Calculated properties

LiRuO3 (space group P21/m), (001) surface, 21.3 Å film / DFT-LDA (remark: doubtful: it includes the strain energy of another functional's geometry) / surface energy: 1.11 J/m2
NaSrAs (space group F-43m), (110) surface, 10.1 Å film / r²SCAN / surface energy: 0.58 J/m2
GeSi3C (space group R-3m), (11-20) surface, 3.6 Å film / r²SCAN / surface energy: 0.92 J/m2
orthorhombic BeSiN2 (space group Pna21), (120) surface / r2SCAN+rVV10 / surface energy: 2.76 J/m2
anatase TiO2 (space group I41/amd), (213) surface / r2SCAN+U+rVV10 / surface energy: 1.13 J/m2; vs measured: TiO2 (anatase, I41/amd): mean surface energy 0.74 J/m² (anhydrous surface)
Zn₃₂O₁₆TeSe₁₅ (space group I4̄), (102)-oriented surface / r²SCAN / surface energy: 0.54 J/m2
ScSe (scandium monoselenide) (space group P6₃/mmc), (101̄0)-oriented surface / r²SCAN / surface energy: 0.81 J/m2
Co₂Ni₃Cu (space group P4/mmm), (100)-oriented surface, outermost layer half a layer of Co₂Cu, subsurface 3 Ni / r²SCAN / surface energy: 2.46 J/m2